DFT results

Crystal & Functional & Ionisation energy of a hydrogen-like donor [meV] & Effective donor Bohr radius a_D [angstrom] & Total (electronic + ionic) dielectric constant ε_0 for screening of a point charge \\
\hline
β-BaCu2S2 & r²SCAN & 12.3 & 24.4 & 22.5 \\